Simulation summary

hexagonal RbNa6Hg4 in No. 187 by r2SCAN meta-GGA -> bare Drude plasma energy 2.41 eV, lowest of the three principal unscreened plasma energies 2.13 eV, lowest plasmon energy 3.61 eV, extent of the optically clear region above the plasmon energy 0.23 eV, −Re(ε)/Im(ε) at a wavelength of 633 nm 1.7, percentage of solar radiation absorbed by an opaque slab 27 %
triclinic Ca4TaN4 in No. 2 by r2SCAN meta-GGA -> F_vib including zero-point energy at 50 K 57 meV/atom, F_vib including zero-point energy at 100 K 55 meV/atom, F_vib including zero-point energy at 200 K 45 meV/atom, F_vib including zero-point energy at 298 K 26 meV/atom, F_vib including zero-point energy at 600 K -69 meV/atom, F_vib including zero-point energy at 1000 K -252 meV/atom
orthorhombic AgInS2 in No. 33, S vacancy, at (0.09, 0.13, 0.38) on Wyckoff site 4a, growth optimized to form this defect by r²SCAN with HSE06 band edges -> charge-state +2 formation energy (E_F at the VB maximum) 0.28 eV, charge-state +1 formation energy (E_F at the VB maximum) 1.74 eV, charge-state 0 formation energy (E_F at the VB maximum) 1.35 eV, charge-state -1 formation energy (E_F at the VB maximum) 3.23 eV, charge-state -2 formation energy (E_F at the VB maximum) 5.33 eV
KNaS in Pnma by r2SCAN meta-GGA -> calculated lowest direct bandgap 3.22 eV
monoclinic FeSn2O2Cl2 in No. 12 by r²SCAN+U+rVV10 -> net magnetic moment μ 0.00 Bohr magnetons per atom
orthorhombic YScAg3 in No. 63 by DFT-LDA -> DOS within ~0.4 eV of E_F 0.712 states/eV per atom
tetragonal Cs2MnI5 in No. 123 by r²SCAN+U+rVV10 -> V_zz(Cs) 4.04 ×10²¹ V/m², η of the EFG at Cs 0.28, magnitude of C_Q(Cs) 0.335 MHz, position of the highest-frequency peak in the cesium NQR spectrum 0.071 MHz, V_zz(Mn) 2.34 ×10²¹ V/m², η of the EFG at Mn 0.00
tetragonal BaScIn in No. 129 by r2SCAN meta-GGA -> magnitude of C_Q(Sc) 12.2 MHz, position of the highest-frequency peak in the scandium NQR spectrum 2.62 MHz, V_zz(In) 8.21 ×10²¹ V/m², η of the EFG at In 0.00, magnitude of C_Q(In) 153 MHz, position of the highest-frequency peak in the indium NQR spectrum 25.5 MHz
tetragonal BaMgAsH in No. 129 by DFT-LDA -> lowest q = 0 optical phonon frequency ν_opt (minus sign if imaginary) 81.54 cm-1
cubic Mg3ZnSe4 in No. 215 by r²SCAN+rVV10 and r²SCAN (remark: signs depend on the cell's orientation) -> piezoelectric matrix element d14 (strain-charge form) 7.4 pC/N
Ti5Pt5Ge3Si2 in R3m by PBEsol+DMFT -> largest persistent d-electron local moment in the paramagnet 0.067 μB, largest instantaneous d-electron local moment 1.563 μB
Hf4Pt4BiSb3 in Fmm2 by r²SCAN+D3(BJ) -> average volume per atom 23.0 Å³/atom
rock salt TiC in No. 225 by isotropic Eliashberg theory in r²SCAN -> r2SCAN superconducting transition temperature from isotropic Eliashberg theory 0.0 K; vs experiment: superconducting temperature 1.15 K
triclinic Y3NbO7 in No. 2, (-112)-oriented surface, O termination above O and O, from the bulk band edges by HSE06 hybrid DFT -> CBM depth below vacuum 2.94 eV
rock-salt SrO in Fm-3m, holes by PBEsol on HSE06 bands + spin-orbit coupling (remark: The power factor isn't converged with the carriers' mesh of wavevectors) -> phonon cutoff energy 58 meV
monoclinic KBeTiTe3 in No. 11 by r²SCAN+rVV10 -> Te 5p electron count per atom (filled states) 4.6, mean energy of the filled tellurium 5p states measured from the Fermi level -2.90 eV
orthorhombic TlCu2Br2Cl in No. 63 by r²SCAN+rVV10 -> energy above the ground-state hull 36 meV/atom, atomisation energy per atom 3.10 eV atom⁻¹, density 5.84 g cm⁻³, ΔE_f with SOC -0.585 eV atom⁻¹
amorphous As47Ge13Se40 by r²SCAN+rVV10 (remark: a learned potential made the glass; this method failed its lab check; its conductivities tend to be low) -> Allen–Feldman thermal conductivity κ_AF at 300 K 0.152 W/m-K, thermal diffusivity κ/(ρc) at 300 K 0.110 mm²/s
amorphous Hf60La27Si13 oxide by r²SCAN+rVV10 (remark: a learned potential made the glass) -> density 7.55 g cm⁻³
sphalerite-type CdTe, interstitial H atom adjacent to an In substitutional on Cd by HSE06 hybrid DFT -> (2+/0) defect level above the top of the valence band 0.76 eV, (2+/0) defect level below the bottom of the conduction band 0.75 eV
trigonal Mn2RuC6N6 in No. 162 by DFT (PBEsol) (remark: not the ground state) -> lowest q = 0 optical phonon frequency ν_opt (minus sign if imaginary) 118.3 cm-1
orthorhombic TiNb2C2 in No. 71 by SevenNet-0 (machine-learned potential) (remark: without LO-TO splitting) -> ω_max(Γ) 615 cm-1
tetragonal MgPd9Sb2 in No. 123 by r2SCAN meta-GGA -> average volume per atom 15.9 Å³/atom
tetragonal ScMnFeC2 in No. 119 by HSE06 hybrid DFT -> calculated energy band gap 0.00 eV